formula & space group & method & remark & result \\
\hline
Th2Re2Si2C & C2/m & r²SCAN & metallic, and in good metals electrons carry most of the heat & bulk over shear modulus 1.89; longitudinal sound speed 4.61 km/s; transverse sound speed 2.57 km/s; mean sound speed 2.86 km/s; Debye temperature 322 K; minimum lattice thermal conductivity 0.77 W/(m K) \\
K2ZrO3 (potassium metazirconate) & Pnma & r²SCAN & - & gap slope with pressure 101 meV/GPa; computed gap slope with log volume -4.93 eV; computed least direct gap slope with log volume -4.93 eV; hydrostatic bulk modulus 48.7 GPa \\
Ca2InSnN & P4/mmm & r²SCAN & - & shear modulus 44.6 GPa; Young's modulus 109 GPa; Poisson ratio 0.22; density 5.00 g/cm³; hydrostatic bulk modulus 64.5 GPa; universal anisotropy index 0.40 \\
Ba2Cd & I4/mmm & r²SCAN+rVV10 & metallic, and in good metals electrons carry most of the heat & bulk over shear modulus 1.70; longitudinal sound speed 2.43 km/s; transverse sound speed 1.39 km/s; mean sound speed 1.55 km/s; Debye temperature 129 K; minimum lattice thermal conductivity 0.23 W/(m K) \\